First-principles data

When C6H5O4N3 (P-1, triclinic) is calculated with DD-RSH-CAM, the calculated excess of the smallest direct bandgap over the fundamental bandgap at the DD-RSH-CAM level is 0.03 eV.